DFT results

| crystal | space group | method | remark | result |
|---|---|---|---|---|
| LiTa2NSe2 | R-3m | DFT (r2SCAN) | - | magnetic moment 0.00 μB/formula unit |
| UCoAl | P-62m, no. 189 | DFT-PBEsol | - | magnetic moment per formula unit 0.97 μB |
| Al5CN4 | R3m | DFT (r2SCAN) | the magnetic order is undecided | total magnetic moment per formula unit 0.41 μB |
| TmNi₄Zn | F-43m, no. 216 | DFT (r2SCAN) | 4f moments left out | magnetic moment per formula unit 0.00 μB |